r2SCAN+rVV10 gives C16H6Cl14Si2 (P-1) a C–H nearest-neighbor distance of 1.08 angstrom, a C–C nearest-neighbor distance of 1.38 angstrom, a C–Cl nearest-neighbor distance of 1.71 angstrom, a Si–C nearest-neighbor distance of 1.85 angstrom and a Si–Cl nearest-neighbor distance of 2.03 angstrom.

r2SCAN+U gives CsRa2Co2F9 (R3m) a Co–F nearest-neighbor distance of 1.99 angstrom, a Ra–F nearest-neighbor distance of 2.80 angstrom and a Cs–F nearest-neighbor distance of 2.98 angstrom.